Sr2Pt6GaB in R-3m by DFT-r2SCAN → DOS at the Fermi level (SOC included) 0.37 per eV per atom
C28H34CuN4O6 in P-1 by r2SCAN+rVV10 → NN H–O separation 0.99 Å, NN N–H separation 1.03 Å, NN H–C separation 1.08 Å, NN C–O separation 1.26 Å, NN N–C separation 1.34 Å, first-neighbor distance r(C–C) 1.38 Å
Ca6S5Se in C2/m, at 8 GPa by DFT-r2SCAN → lattice constant a 6.779 Å, b lattice parameter 11.74 Å, cell parameter along the c axis 6.778 Å, density ρ 3.133 g/cm^3, nearest-neighbor distance averaged over all atoms 2.742 Å, min. Se–1NN distance 2.811 Å
TiNbP₃O₁₂ in R3c by DFT-r2SCAN → 3d orbital population per Ti atom (occupied states) 1.9, normalized first moment of the occupied Ti 3d projected density of states about the VBM -3.89 eV, 4d orbital population per Nb atom (occupied states) 2.5, normalized first moment of the occupied Nb 4d projected density of states about the VBM -4.68 eV, 3p orbital population per P atom (occupied states) 1.0, normalized first moment of the occupied P 3p projected density of states about the VBM -5.22 eV
Cu₅Pd₁₂Sr₂ in R3̄m by DFT-r2SCAN → average volume per atom 16.3 A^3/atom
Ru₁₆FeSi₁₅(111) slab in Fm3̄m by DFT-r2SCAN → specific surface energy 2.17 J m-2
CdSrK₂Sb₂ in Pmc2₁, temperature: 300 by Boltzmann equation in PET-MAD, on a structure that the potential relaxed and DFT didn't → off-diagonal share of the lattice thermal conductivity at room temperature in an MLIP-based BTE calculation 16.90 %, four-phonon scattering rate normalized to the total rate for heat-carrying phonons at room temperature (BTE with MLP force constants) 8.5 %, Λ at κ_cum/κL = 0.5 (MLP-based phonon BTE, 300 K) 11.1 nm, κL along a at room temperature (MLIP, BTE) 1.02 W m-1 K-1, BTE-calculated LTC along the b axis at room temperature using a machine-learning force field (MLFF) 0.56 W m-1 K-1, c-axis lattice thermal conductivity at room temperature from the Boltzmann transport equation with a machine-learned potential 0.79 W m-1 K-1
Ge₇Si₂₅(010) slab in P1, terminated by Ge₂Si₆ over Ge₂Si₆ and GeSi₇ by DFT-r2SCAN → work function Φ 4.81 eV
Sn₃PdRh₂Sc₃ in P6̄2m by DFT-r2SCAN → DOS at EF 0.25 per eV per atom
Tl₂PBi in I4̄2d by r2SCAN+SOC → enthalpy of formation 0.17 eV atom⁻¹
Cmcm ScGe (010)/Fm3̄m LaP (100) junction by r2SCAN+rVV10 (remark: this method failed a lab check: work of separation) → work of separation per unit area 1.16 J m-2
MgAs4 in P41212, interstitial H, in the growth that favours it most by r2SCAN with HSE06 band edges → formation energy (EF = Eg/2) 1.55 eV